Compound & Symmetry & Functional & Result \\
\hline
Ru₅Ta₂ & #166 & DFT-PBEsol & unit cell volume (hexagonal axes, 21 atoms) 307.0 Å³ \\
HgLiMgSb & #216 & PET-OMat-S (machine-learned potential) & unit cell volume 354.6 Å³; number of atoms in the cell 16 \\
Ga-jadeite (GaNaO₆Si₂) & - & DFT (r2SCAN) & unit cell volume (Z = 4) 418.0 Å³; volume per atom 10.45 Å³ \\
CuF₄Sr & #88 & SevenNet-l3i5 (machine-learned potential) & unit cell volume (24 atoms) 360.2 Å³; volume per atom 15.01 Å³ \\
Mg₅Pd & #189 & DFT (r2SCAN) & unit cell volume (6 atoms) 115.9 Å³; volume per atom 19.32 Å³ \\
CNTh₂ & #166 & r2SCAN+rVV10 & unit cell volume (hexagonal axes) 219.2 Å³; number of atoms in the cell 12 \\
HfMoN₂ & #25 & DFT-PBE & unit cell volume (4 atoms) 43.96 Å³ \\
CNTaV & #187 & BLYP & unit cell volume 48.40 Å³; number of formula units Z 1 \\